formula	space group	system	method	remark	result
ordered Ba1.5Ca0.5GeO3	P-3m1	n-type conduction	r2SCAN+SOC	-	S (900 K, doping 1e+18 cm⁻³) -762 uV/K; S (900 K, doping 1e+19 cm⁻³) -564 uV/K; S (900 K, doping 1e+20 cm⁻³) -367 uV/K; S (900 K, doping 1e+21 cm⁻³) -178 uV/K
RhAs2	P21/c	electrons	r2SCAN+SOC	The undoped crystal's own electrons and holes change the coefficient by 10 μV/K or more up to 10¹⁹ per cm³ at 600 K and up to 10²⁰ at 900 K, and the second set's often at heavier doping and lower temperature too. Those values, of which some even have their sign reversed, hang on the gap, and on giving electrons and holes the same relaxation time. r2SCAN usually makes a gap too narrow. HSE06 gives these bands a gap of 0.68 eV	S (900 K, doping 1e+18 cm⁻³) 62 uV/K; S (900 K, doping 1e+19 cm⁻³) -28 uV/K; S (900 K, doping 1e+20 cm⁻³) -326 uV/K; S (900 K, doping 1e+21 cm⁻³) -194 uV/K
ordered Mg0.75Zn0.25Se	P-43m	n-type conduction	HSE06+SOC	-	S (900 K, doping 1e+18 cm⁻³) -427 uV/K; S (900 K, doping 1e+19 cm⁻³) -236 uV/K; S (900 K, doping 1e+20 cm⁻³) -86 uV/K
ZrTe5 (zirconium pentatelluride)	Cmcm	p-type carriers	HSE06+SOC	-	S (900 K, doping 1e+18 cm⁻³) -48 uV/K; S (900 K, doping 1e+20 cm⁻³) 135 uV/K
carlfriesite (CaTe3O8)	-	n-type conduction	HSE06+SOC	-	S (900 K, doping 1e+18 cm⁻³) -686 uV/K; S (900 K, doping 1e+19 cm⁻³) -488 uV/K; S (900 K, doping 1e+20 cm⁻³) -300 uV/K; S (900 K, doping 1e+21 cm⁻³) -133 uV/K
WO3 (tungstic oxide)	Pbcm	n-type conduction	r2SCAN+SOC	-	S (900 K, doping 1e+18 cm⁻³) -642 uV/K; S (900 K, doping 1e+19 cm⁻³) -443 uV/K; S (900 K, doping 1e+20 cm⁻³) -247 uV/K; S (900 K, doping 1e+21 cm⁻³) -76 uV/K
tetragonal LaOF	P4/nmm	electrons	r2SCAN+SOC	-	S (900 K, doping 1e+18 cm⁻³) -873 uV/K; S (900 K, doping 1e+19 cm⁻³) -675 uV/K; S (900 K, doping 1e+20 cm⁻³) -476 uV/K; S (900 K, doping 1e+21 cm⁻³) -278 uV/K
RhSi3P3	P21	p-type carriers	HSE06+SOC	-	S (900 K, doping 1e+18 cm⁻³) 700 uV/K; S (900 K, doping 1e+19 cm⁻³) 502 uV/K; S (900 K, doping 1e+20 cm⁻³) 305 uV/K; S (900 K, doping 1e+21 cm⁻³) 122 uV/K
Al4GeS7	Pmn21	p-type carriers	r2SCAN+SOC	-	S (900 K, doping 1e+18 cm⁻³) 787 uV/K; S (900 K, doping 1e+19 cm⁻³) 588 uV/K; S (900 K, doping 1e+20 cm⁻³) 390 uV/K; S (900 K, doping 1e+21 cm⁻³) 187 uV/K
Lu4Ba3O9	R32	p-type carriers	r2SCAN+SOC	The holes are so heavy that they may hop rather than move in bands, which the calculation assumes	S (900 K, doping 1e+18 cm⁻³) 858 uV/K; S (900 K, doping 1e+19 cm⁻³) 660 uV/K; S (900 K, doping 1e+20 cm⁻³) 462 uV/K; S (900 K, doping 1e+21 cm⁻³) 265 uV/K
wurtzite zinc monoselenide	P63mc	p-type carriers	HSE06+SOC	-	S (900 K, doping 1e+18 cm⁻³) 653 uV/K; S (900 K, doping 1e+19 cm⁻³) 456 uV/K; S (900 K, doping 1e+20 cm⁻³) 264 uV/K; S (900 K, doping 1e+21 cm⁻³) 113 uV/K
Al2Mg2BaN4	Cm	p-type carriers	HSE06+SOC	-	S (900 K, doping 1e+18 cm⁻³) 775 uV/K; S (900 K, doping 1e+19 cm⁻³) 576 uV/K; S (900 K, doping 1e+20 cm⁻³) 380 uV/K; S (900 K, doping 1e+21 cm⁻³) 198 uV/K
B4 magnesium selenide	-	n-type conduction	r2SCAN+SOC	-	S (900 K, doping 1e+18 cm⁻³) -443 uV/K; S (900 K, doping 1e+19 cm⁻³) -250 uV/K; S (900 K, doping 1e+20 cm⁻³) -93 uV/K
Ba3Sr3As4P2	P-62m	holes	HSE06+SOC	-	S (900 K, doping 1e+18 cm⁻³) 321 uV/K; S (900 K, doping 1e+19 cm⁻³) 430 uV/K; S (900 K, doping 1e+20 cm⁻³) 247 uV/K; S (900 K, doping 1e+21 cm⁻³) 96 uV/K
Sr2GaGeN	P21/m	electrons	HSE06+SOC	-	S (900 K, doping 1e+18 cm⁻³) 133 uV/K; S (900 K, doping 1e+19 cm⁻³) -172 uV/K; S (900 K, doping 1e+20 cm⁻³) -264 uV/K; S (900 K, doping 1e+21 cm⁻³) -97 uV/K
TiMgN2	R-3m	n-type conduction	HSE06+SOC	-	S (900 K, doping 1e+18 cm⁻³) -660 uV/K; S (900 K, doping 1e+19 cm⁻³) -466 uV/K; S (900 K, doping 1e+20 cm⁻³) -272 uV/K; S (900 K, doping 1e+21 cm⁻³) -108 uV/K
C8H10CdK2N2	C2/c	n-type conduction	r2SCAN+SOC	-	S (900 K, doping 1e+18 cm⁻³) -769 uV/K; S (900 K, doping 1e+19 cm⁻³) -571 uV/K; S (900 K, doping 1e+20 cm⁻³) -373 uV/K; S (900 K, doping 1e+21 cm⁻³) -178 uV/K
W3Se2S4	P3m1	p-type carriers	HSE06+SOC	-	S (900 K, doping 1e+18 cm⁻³) 503 uV/K; S (900 K, doping 1e+19 cm⁻³) 344 uV/K; S (900 K, doping 1e+20 cm⁻³) 159 uV/K; S (900 K, doping 1e+21 cm⁻³) 82 uV/K
SiS2	P21/c	holes	r2SCAN+SOC	-	S (900 K, doping 1e+18 cm⁻³) 811 uV/K; S (900 K, doping 1e+19 cm⁻³) 613 uV/K; S (900 K, doping 1e+20 cm⁻³) 414 uV/K; S (900 K, doping 1e+21 cm⁻³) 216 uV/K
CuBiSrOSe2	P21/m	p-type carriers	r2SCAN+SOC	The undoped crystal's own electrons and holes change the coefficient by 10 μV/K or more up to 10¹⁸ per cm³ at 600 K and up to 10¹⁹ at 900 K, and the second set's often at heavier doping and lower temperature too. Those values, of which some even have their sign reversed, hang on the gap, and on giving electrons and holes the same relaxation time. r2SCAN usually makes a gap too narrow. HSE06 gives these bands a gap of 1.40 eV	S (900 K, doping 1e+18 cm⁻³) -207 uV/K; S (900 K, doping 1e+19 cm⁻³) 397 uV/K; S (900 K, doping 1e+20 cm⁻³) 368 uV/K; S (900 K, doping 1e+21 cm⁻³) 178 uV/K
TeSe3O	P1	p-type carriers	HSE06+SOC	-	S (900 K, doping 1e+18 cm⁻³) 743 uV/K; S (900 K, doping 1e+19 cm⁻³) 545 uV/K; S (900 K, doping 1e+20 cm⁻³) 347 uV/K; S (900 K, doping 1e+21 cm⁻³) 152 uV/K
BaSiO3	C2/c	holes	r2SCAN+SOC	The holes are so heavy that they may hop rather than move in bands, which the calculation assumes	S (900 K, doping 1e+18 cm⁻³) 837 uV/K; S (900 K, doping 1e+19 cm⁻³) 639 uV/K; S (900 K, doping 1e+20 cm⁻³) 440 uV/K; S (900 K, doping 1e+21 cm⁻³) 245 uV/K
Ti3PbO7	P21/m	n-type conduction	HSE06+SOC	-	S (900 K, doping 1e+18 cm⁻³) -803 uV/K; S (900 K, doping 1e+19 cm⁻³) -604 uV/K; S (900 K, doping 1e+20 cm⁻³) -406 uV/K; S (900 K, doping 1e+21 cm⁻³) -209 uV/K
BaSr2Ti2O7	I4/mmm	holes	r2SCAN+SOC	-	S (900 K, doping 1e+18 cm⁻³) 847 uV/K; S (900 K, doping 1e+19 cm⁻³) 649 uV/K; S (900 K, doping 1e+20 cm⁻³) 452 uV/K; S (900 K, doping 1e+21 cm⁻³) 263 uV/K